Calculated properties

When Zr₆MnTe₂ in P6̄2m is calculated with DFT-r2SCAN, the 4d orbital population per Zr atom (occupied states) is 3.2, the DOS-weighted average of E − E_F over occupied Zr 4d states is -1.79 eV, the 3d orbital population per Mn atom (occupied states) is 5.7, the DOS-weighted average of E − E_F over occupied Mn 3d states is -2.42 eV, the 5s orbital population per Te atom (occupied states) is 1.6 and the DOS-weighted average of E − E_F over occupied Te 5s states is -13.15 eV.